Calculated properties

| crystal | symmetry | theory | total spin moment [μB per formula unit] |
|---|---|---|---|
| cubic Ti₆Sn₂B | No. 225 | DFT-r2SCAN | 0.00 |
| Mg3BeS4 | I-42m | DFT-r2SCAN | 0.00 |